DFT results

orthorhombic ZrTi₂Ni₃As in Pmm2 was studied in PET-OMat, harmonic, on a structure that the potential relaxed and DFT didn't, where its first phononic band gap edge ratio from a machine-learned interatomic potential (upper/lower, 1 when there is no gap) equals 1, its vibrational zero-point energy calculated with a machine learning force field equals 34.5 meV atom⁻¹ and its vibrational entropy at 298 K by a learned potential equals 210.0 J/(mol K).

Within DFT-r2SCAN, tetragonal Y₅Al₂Sn in I4/mcm is found to have a distance to the convex hull of 0.0 meV atom⁻¹, a cohesive energy of 4.42 eV atom⁻¹, a total density of states (TDOS) at EF of 0.62 per eV per atom, an unenhanced Sommerfeld coefficient γ of 11.68 mJ/(mol K²), a density ρ of 4.67 g/cm³ and a formation enthalpy with spin-orbit coupling of -0.542 eV atom⁻¹.

amorphous Sb–Te (48 at.% Sb and 52 at.% Te) was studied in r2SCAN+rVV10 (remark: a learned potential made the glass), where its vibrational entropy at room temperature equals 6.09 k_B per atom and its zero-point energy equals 16.8 meV atom⁻¹.

Within DFT-r2SCAN, rhombohedral BiAlO₃ is found to have a lowest optical phonon frequency at Γ (imaginary shown as negative) of 79.71 cm⁻¹, a linear CTE α_avg (300 K) of 7.253 ppm/K, a mode-averaged Grüneisen parameter at room temperature of 1.048, an isobaric heat capacity at room temperature of 95.30 J/(mol K) and a S at 298.15 K of 98.05 J/(mol K).

triclinic ZnGa₂Te₃S in P1 was studied in r2SCAN+rVV10, where its isochoric heat capacity CV at T = 50 K equals 65.8 J/(mol K), its isochoric heat capacity CV at T = 100 K equals 118.3 J/(mol K), its isochoric heat capacity CV at T = 200 K equals 155.4 J/(mol K), its isochoric heat capacity CV at T = 298 K equals 165.2 J/(mol K), its isochoric heat capacity CV at T = 600 K equals 172.2 J/(mol K) and its isochoric heat capacity CV at T = 1000 K equals 173.6 J/(mol K).

rhombohedral ZrTiF₆ in R-3m was studied in r2SCAN+U, where its isochoric heat capacity CV at T = 50 K equals 44.0 J/(mol K), its isochoric heat capacity CV at T = 100 K equals 94.4 J/(mol K), its isochoric heat capacity CV at T = 200 K equals 147.2 J/(mol K), its isochoric heat capacity CV at T = 298 K equals 169.6 J/(mol K), its isochoric heat capacity CV at T = 600 K equals 191.2 J/(mol K) and its isochoric heat capacity CV at T = 1000 K equals 196.0 J/(mol K).

LiBaPO4 in P63 was studied in r2SCAN, harmonic, where its upper edge divided by lower edge of the lowest-frequency gap in the r2SCAN phonon spectrum (set to 1 without a gap) equals 1.39, its r2SCAN zero-point vibrational energy equals 82.2 meV atom⁻¹ and its lattice vibrational entropy (r2SCAN, T = 298 K) equals 140.7 J/(mol K).

Within DFT-r2SCAN, tetragonal CrRh₂Zn in P4/mmm is found to have a distance to the convex hull of 12 meV atom⁻¹, a cohesive energy of 4.27 eV atom⁻¹, a total density of states (TDOS) at EF of 0.58 per eV per atom, an unenhanced Sommerfeld coefficient γ of 5.48 mJ/(mol K²) and a density ρ of 9.98 g/cm³.

Cs4Sc6CCl13 in I41/amd was studied in r2SCAN+rVV10, where its distance to the convex hull equals 0.0 meV atom⁻¹, its cohesive energy equals 4.47 eV atom⁻¹, its total density of states (TDOS) at EF equals 0.27 per eV per atom, its unenhanced Sommerfeld coefficient γ equals 15.4 mJ/(mol K²) and its density ρ equals 3.58 g/cm³.

Au₅Zn₈ co-doped with Cu (4 of 10 Au sites) and Sn (2 of 16 Zn sites) was studied in DFT-r2SCAN (remark: it fails the test of stability), where its volume change on formation from the elements equals -2.35 %, its enthalpy of formation from the elements equals -0.111 eV/atom and its signed distance to the convex hull of competing phases (negative if stable) equals 0.058 eV/atom.

Within r2SCAN+rVV10, quasi-harmonic to first order, at constant pressure, with the electrons' part, if any, tetragonal CdIn₂SnSb₄ in I-42m is found to have a Cp(300 K) from r2SCAN of 193.6 J/(mol K).

amorphous Sn₀.₂₉Al₀.₂₅In₀.₂₄Ga₀.₂₂Ox was studied in r2SCAN+rVV10 (remark: a learned potential made the glass), where its vibrational entropy at room temperature equals 2.21 k_B per atom and its zero-point energy equals 72.7 meV atom⁻¹.

Within DFT-r2SCAN, rhombohedral Sc₈CAs₃Se₄ in R-3m is found to have a distance to the convex hull of 31 meV atom⁻¹, a cohesive energy of 5.30 eV atom⁻¹, a total density of states (TDOS) at EF of 0.39 per eV per atom, an unenhanced Sommerfeld coefficient γ of 14.7 mJ/(mol K²) and a density ρ of 4.85 g/cm³.

Within r2SCAN+rVV10, ice XI (dihydrogen monoxide) (H2O) is found to have a vibrational entropy at 50 K of 4.2 J/(mol K), a vibrational entropy at 100 K of 11.1 J/(mol K), a vibrational entropy at 200 K of 23.4 J/(mol K), a vibrational entropy at 298 K of 33.9 J/(mol K), a vibrational entropy at 600 K of 60.0 J/(mol K) and a vibrational entropy at 1000 K of 85.5 J/(mol K).

Within DFT-r2SCAN, trigonal Zr₃Fe₈Al in P3m1 is found to have a distance to the convex hull of 30 meV atom⁻¹, a cohesive energy of 5.01 eV atom⁻¹, a total density of states (TDOS) at EF of 0.47 per eV per atom, an unenhanced Sommerfeld coefficient γ of 13.3 mJ/(mol K²) and a density ρ of 7.20 g/cm³.

Within r2SCAN, harmonic, at constant volume, cubic Sc₃ZnO in Pm-3m is found to have a r²SCAN-calculated harmonic lattice heat capacity Cv at 298 K of 109.0 J/(mol K).

tetragonal BaPtGa₆ in P4/mmm was studied in DFT-r2SCAN, where its distance to the convex hull equals 0.0 meV atom⁻¹, its cohesive energy equals 3.66 eV atom⁻¹, its total density of states (TDOS) at EF equals 0.28 per eV per atom, its unenhanced Sommerfeld coefficient γ equals 5.20 mJ/(mol K²), its density ρ equals 7.72 g/cm³ and its formation enthalpy with spin-orbit coupling equals -0.560 eV atom⁻¹.

hexagonal Ba₃Sr₃Bi₂N₂ in P6₃/mmc was studied in r2SCAN+rVV10, where its isochoric heat capacity CV at T = 50 K equals 128 J/(mol K), its isochoric heat capacity CV at T = 100 K equals 186 J/(mol K), its isochoric heat capacity CV at T = 200 K equals 225 J/(mol K), its isochoric heat capacity CV at T = 298 K equals 237 J/(mol K), its isochoric heat capacity CV at T = 600 K equals 246 J/(mol K) and its isochoric heat capacity CV at T = 1000 K equals 248 J/(mol K).

Within DFT-r2SCAN, MgV6Ge6 in P6/mmm is found to have a distance to the convex hull of 72 meV atom⁻¹, a cohesive energy of 4.36 eV atom⁻¹, a total density of states (TDOS) at EF of 0.41 per eV per atom, an unenhanced Sommerfeld coefficient γ of 12.7 mJ/(mol K²) and a density ρ of 6.44 g/cm³.

Within DFT-r2SCAN, tetragonal CaY₂Pt₂ in P4/mbm is found to have a distance to the convex hull of 40 meV atom⁻¹, a cohesive energy of 5.39 eV atom⁻¹, a total density of states (TDOS) at EF of 0.79 per eV per atom, an unenhanced Sommerfeld coefficient γ of 9.35 mJ/(mol K²), a density ρ of 8.46 g/cm³ and a formation enthalpy with spin-orbit coupling of -1.030 eV atom⁻¹.

trigonal PdNi₂InSb in P3m1 (at 7.5 GPa) was studied in PBEsol+DMFT, where its Sommerfeld parameter γ equals 7.170 mJ/(mol K²).

Within DFT-r2SCAN, trigonal PbAs₂O₆ in P-31m is found to have an isochoric heat capacity CV at T = 50 K of 30.6 J/(mol K), an isochoric heat capacity CV at T = 100 K of 62.1 J/(mol K), an isochoric heat capacity CV at T = 200 K of 120.6 J/(mol K), an isochoric heat capacity CV at T = 298 K of 160.2 J/(mol K), an isochoric heat capacity CV at T = 600 K of 203.4 J/(mol K) and an isochoric heat capacity CV at T = 1000 K of 216.9 J/(mol K).

Within PBEsol+DMFT, tetragonal TiTaNiGe₅ in P4/mmm is found to have a Sommerfeld parameter γ of 13.432 mJ/(mol K²).

Within DFT-r2SCAN, orthorhombic CaCo₅Ge₃ in Cmcm is found to have a distance to the convex hull of 69 meV atom⁻¹, a cohesive energy of 4.33 eV atom⁻¹, a total density of states (TDOS) at EF of 0.48 per eV per atom, an unenhanced Sommerfeld coefficient γ of 10.17 mJ/(mol K²) and a density ρ of 6.94 g/cm³.